| crystal | symmetry | method | remark | result |
|---|---|---|---|---|
| MnFe₂Ni₂Ir₇ | Cmm2 | HISS | doubtful | cell volume V 654.6 Å³; number of atoms in the cell 48; volume per atom 13.64 Å³ |
| Ti₆Pb₂O | P-3m1 | DFT-PBEsol | - | cell volume V (9 atoms) 145.2 Å³; volume per atom 16.14 Å³ |
| HfGeN2O | I4mm | DFT-r2SCAN | - | cell volume V (Z = 2) 151.6 Å³ |
| ZrTaTi₂Si₄ | Pmm2 | revTPSS | doubtful | cell volume V (Z = 1) 123.2 Å³; volume per atom 15.40 Å³ |
| BaSr₅SO₃Te₂ | Cm | DFT-r2SCAN | - | cell volume V 631.6 Å³; number of formula units Z 2 |
| SnCSi₂Se₈ | P3m1 | DFT-PBEsol | - | cell volume V 584.4 Å³; number of formula units Z 1 |
| TlIn(PO₄)F | Pna2₁ | DFT-HSE06 | - | cell volume V 1010 Å³; number of atoms in the cell 64 |
| LaSbO₄ (lanthanum orthoantimonate) | C2/c | DFT-r2SCAN | - | cell volume V (Z = 4) 334.4 Å³ |
| Sr2RuNiSi2 | P-4m2 | DFT-HSE06 | - | cell volume V (Z = 1) 143.1 Å³ |
| NbNi₂ | Immm | revTPSS | - | cell volume V (6 atoms) 75.90 Å³ |
| defect chalcopyrite zinc gallium telluride | - | PET-MAD-S 1.6 (machine-learned potential) | - | cell volume V 429.2 Å³; number of atoms in the cell 14 |
| ScAlGa₂O₆ | R3 | MACE-MPA-0 (machine-learned potential) | - | cell volume V (hexagonal axes) 304.4 Å³; number of atoms in the cell 30 |